Simulation summary

Formula & Symmetry & Method & Remark & Result \\
\hline
AlIn & No. 166 & DFT-PBE & - & volume of the unit cell (hexagonal axes) 133.7 Å³; number of atoms in the cell 6; volume per atom 22.28 Å³ \\
Ag3Cu3Sn2 & No. 160 & PET-OMat-S (machine-learned potential) & - & unit cell volume (hexagonal axes, Z = 3) 409.4 Å³ \\
Ge3C & No. 187 & PET-OMat-S (machine-learned potential) & - & unit cell volume (8 atoms) 144.8 Å³; volume per atom 18.10 Å³ \\
Pb2Sb2O4BrCl & Amm2 & CHGNet 0.3.0 (machine-learned potential) & doubtful: it relaxed to a cell whose proportions differ from the given one's by over 8% & unit-cell volume (20 atoms) 423.1 Å³; volume per atom 21.16 Å³ \\
TiSbS2 & No. 166 & DFT (r2SCAN) & - & unit-cell volume (hexagonal axes, Z = 3) 251.5 Å³; volume per atom 20.96 Å³ \\
ZrSnPtSe3Te3 & No. 8 & rVV10 & - & cell volume V 992.0 Å³; number of formula units Z 4 \\
ScTa2Zn6 & No. 191 & DFT (r2SCAN) & - & volume of the conventional unit cell 139.6 Å³; number of formula units Z 1 \\
stannite Cu2CoSnSe4 & - & PET-OMat-S (machine-learned potential) & - & cell volume 371.6 Å³; number of formula units Z 2 \\